Computed values

GaScIn2N4 [R-3m] by PET-OMAD-S (machine-learned potential) => volume of the conventional unit cell (hexagonal axes, 24 atoms) 274.4 Å³
CsNaSe [P4/nmm, tetragonal] by r2SCAN => volume of the conventional unit cell (Z = 2) 202.3 Å³, volume per atom 33.72 Å³